Simulation summary

Compound, Space group, Theory, Remark, Result
LiGdScAl, F-43m, DFT (r2SCAN), -, conventional cell volume (16 atoms) 359.7 Å³
YMgCo2Ni2, Imm2, DFT (r2SCAN), -, conventional cell volume (Z = 2) 171.8 Å³
2H-CuInO2, #194, DFT-PBEsol, -, conventional cell volume 109.5 Å³; number of formula units Z 2; volume per atom 13.69 Å³
KSbTeO6, P312, r2SCAN+rVV10, -, conventional cell volume (9 atoms) 139.4 Å³; volume per atom 15.49 Å³
Br6Na2PbSr, #146, DFT-PBEsol, -, "conventional cell volume (hexagonal axes, 30 atoms) 986.9 Å³"
B2NSb, R3m, DFT-PBEsol, -, conventional cell volume (hexagonal axes) 284.7 Å³; number of atoms in the cell 24; volume per atom 11.86 Å³
Fe7GaAl4, P-3m1, DFT (r2SCAN), -, conventional cell volume 150.6 Å³; number of formula units Z 1
Au2InS4Sc, #17, PET-MAD-S 1.6 (machine-learned potential), -, conventional cell volume 385.7 Å³; number of atoms in the cell 16; volume per atom 24.11 Å³
AuScAg2, Fm-3m, PET-MAD-S 1.6 (machine-learned potential), -, conventional cell volume 288.8 Å³; number of atoms in the cell 16
AsNaSr, #189, DFT-PBEsol, -, conventional cell volume (9 atoms) 238.5 Å³
Pt2PdNi3, P2/m, MACE-MPA-0 (machine-learned potential), -, conventional cell volume (6 atoms) 80.00 Å³
LiNdSe2, I41/amd, r2SCAN+rVV10, -, conventional cell volume 401.1 Å³; number of formula units Z 4
HfNTi2, #36, SevenNet-0 (machine-learned potential), -, conventional cell volume (Z = 4) 242.0 Å³; volume per atom 15.13 Å³
In2Al2SSe3, P3m1, PET-OMat-S+D3(BJ) (machine-learned potential), -, conventional cell volume 206.0 Å³; number of formula units Z 1
MgZn3Se4, P-43m, vdW-DF3-opt2, -, conventional cell volume 189.5 Å³; number of formula units Z 1
Al2Se4Zn, #227, DFT (r2SCAN), -, conventional cell volume (56 atoms) 1188 Å³; volume per atom 21.22 Å³
CdBiS2Br, C2/m, MACE-MPA-0+D3(BJ) (machine-learned potential), -, conventional cell volume (20 atoms) 494.8 Å³
RhTh2, #140, DFT (r2SCAN), -, conventional cell volume 308.4 Å³; number of atoms in the cell 12
FeLiP, #129, DFT-PBEsol, -, conventional cell volume (Z = 2) 78.60 Å³
Rb4LiPu3O12, I4/m, r2SCAN+U, -, conventional cell volume (Z = 2) 634.8 Å³
SeSn, #156, DFT (LDA), doubtful: it relaxed to a cell whose proportions differ from the given one's by over 8%, conventional cell volume (Z = 1) 54.33 Å³
Bi2Cs3NbO12V2, #9, DFT (r2SCAN), -, conventional cell volume (80 atoms) 1485 Å³; volume per atom 18.56 Å³
BC2Li3, #8, vdW-DF-cx, -, conventional cell volume (24 atoms) 231.4 Å³
Bi3SbSe3Te3, #8, PBE+D3, -, conventional cell volume (20 atoms) 633.0 Å³
Au2NiSr, #160, PET-OMat-S (machine-learned potential), -, conventional cell volume (hexagonal axes) 274.6 Å³; number of atoms in the cell 12
MgCoGa2, Cmcm, DFT (r2SCAN), -, conventional cell volume 242.7 Å³; number of formula units Z 4
AsIn6P2Sb3, #156, r2SCAN+rVV10, -, conventional cell volume 364.7 Å³; number of formula units Z 1; volume per atom 30.39 Å³
As2CsNi2, #12, DFT (r2SCAN), -, conventional cell volume (10 atoms) 232.2 Å³
AlN2Sc, #156, PET-OMAD-S (machine-learned potential), -, conventional cell volume 49.02 Å³; number of formula units Z 1; volume per atom 12.26 Å³
CoPt3, #221, MACE-MPA-0 (machine-learned potential), -, conventional cell volume 58.77 Å³; number of atoms in the cell 4
Os8Al4Ge3Si6, Cc, DFT (r2SCAN), -, conventional cell volume (Z = 4) 1205 Å³; volume per atom 14.34 Å³
H4Sn, #217, r2SCAN+D3(BJ), -, conventional cell volume (Z = 2) 160.6 Å³; volume per atom 16.06 Å³